At the r²SCAN level, Ta4Rh5 in I4/mmm shows a volume of the conventional unit cell (Z = 2) of 278.8 Å³. According to r²SCAN, orthorhombic Ba$_2$ThO$_4$ in Pbam has a volume of the conventional unit cell of 270.3 Å³, a number of formula units Z of 2 and a volume per atom of 19.31 Å³. At the r²SCAN level, orthorhombic Hf$_3$RhC in Cmcm shows a volume of the conventional unit cell of 333.8 Å³ and a number of formula units Z of 4. At the PBE+D3 level, monoclinic Cs$_4$As$_3$Cl$_3$ in Cm shows a volume of the conventional unit cell (20 atoms) of 875.9 Å³.